Calculated properties

formula & space group & system & method & remark & result \\
\hline
CO2 & P4_2/mnm, tetragonal & - & rVV10 & - & me* 0.71 m0 \\
melt-quenched amorphous hafnium strontium aluminum barium oxide (Sr/(Hf+Sr+Al+Ba) = 0.22, Al/(Hf+Sr+Al+Ba) = 0.2, Ba/(Hf+Sr+Al+Ba) = 0.1) & - & - & r²SCAN+rVV10 & a learned potential made the glass; this method failed its lab check; its conductivities tend to be low & Allen-Feldman thermal conductivity at 300 K 0.634 W m-1 K-1; thermal diffusivity at 300 K 0.291 mm²/s \\
TlBiHf2(BO3)4 & R-3, rhombohedral & temperature: 300 & r2SCAN & - & κph ∥ c (300 K, BTE, r2SCAN) 0.64 W m-1 K-1 \\
ZrNi3(10-11) on ZnCN2(110) & - & - & r²SCAN+rVV10 with HSE06 band edges & this method failed a lab check: a barrier's change between two metals on one substrate & Schottky barrier height for electrons 2.39 eV; Schottky barrier height for holes 2.53 eV \\
AgHgSBr & Pmma & P substituting for S, 1 in 8 & PBEsol & doubtful & substitutional energy 1.20 eV \\
LaBiO3 & R3c, rhombohedral & - & r2SCAN & - & electric field gradient Vzz at La 18.3 ×10²¹ V/m²; asymmetry parameter of the electric field gradient at La 0.00; absolute value of eQV_zz/h at the lanthanum nucleus 91.3 MHz; highest pure quadrupole resonance frequency of lanthanum 19.6 MHz; electric field gradient Vzz at Bi -48.2 ×10²¹ V/m²; asymmetry parameter of the electric field gradient at Bi 0.00 \\
NaLiAl3SbTe4 & Pm, monoclinic & - & r²SCAN+rVV10 & - & average volume per atom 30.3 A^3/atom \\
Li2WO3(TeO3) & P2_1/c, monoclinic & geometry: r2SCAN & LAK & - & theoretical band gap 4.15 eV \\
Y3IrAu2Zn3 & P-62m & - & r2SCAN & - & modulus of rigidity (G) 27.9 GPa; elastic modulus (E) 76.3 GPa; lateral contraction ratio ν 0.37; density 9.58 g/cm^3; inverse volume compressibility 97.1 GPa; elastic anisotropy (universal index) 0.49 \\
Mg4MnO5 & C2/m, monoclinic & T = 600 K & r²SCAN+U & - & median phonon MFP for thermal transport 17 nm; median group velocity vg of the heat carriers 5.0 km s⁻¹; median phonon scattering time for heat-carrying modes 3.0 ps \\
LaYRh2B2N2 & P4mm & - & r2SCAN & - & ε″ (interband, 3 eV) 11; ε″ (interband, 5 eV) 7.0 \\
Li14Mg4Cd2ZnSi7Te28 & I-4, tetragonal & - & r2SCAN & - & theoretical band gap 2.08 eV \\
Na3Sr3Zn3BiAs2 & Imm2, orthorhombic & - & PET-OMat-S (machine-learned potential) & - & average volume per atom 27.2 A^3/atom \\
x-Ca2SiO4 & P2_1/c, monoclinic & p-type conduction & r²SCAN+SOC & The holes are so heavy that they may hop rather than move in bands, which the calculation assumes & peak τ-scaled power factor σS²/τ at 300 K 4.3 ×10¹⁰ W/(m K² s); peak τ-scaled power factor σS²/τ at 600 K 5.4 ×10¹⁰ W/(m K² s); peak τ-scaled power factor σS²/τ at 900 K 5.6 ×10¹⁰ W/(m K² s) \\
MgHfPd & P4/nmm & - & r2SCAN & - & unscreened Drude plasma frequency ħω_p 5.15 eV; lowest unscreened intraband plasma energy over electric-field directions 4.36 eV; energy of the lowest plasmon mode 12.20 eV; solar absorptivity of the opaque material 41 %; T_lum (film thickness 10 nm) 20 %; width of the hyperbolic region 0.00 eV \\
LiPt & P-6m2, hexagonal & - & r2SCAN & - & CIELAB lightness L* 81; redness (a*) 0.00; CIE 1976 b* coordinate 5; C* 5 \\